| crystal | symmetry | system | method | remark | result | measured |
|---|---|---|---|---|---|---|
| potassium erbium tin iodide KErSnI6 | P312, trigonal | - | HSE06 hybrid DFT | 4f levels left out | theoretical smallest direct gap 3.63 eV; bandgap calculated with spin–orbit coupling (SOC) 3.35 eV; theoretical smallest direct gap including spin–orbit coupling (SOC) 3.35 eV | - |
| corundum-type Rh2O3 | - | on the r2SCAN structure | HISS | - | theoretical smallest direct gap 3.87 eV | Rh2O3 (III, Pbca): band gap 1.2 eV |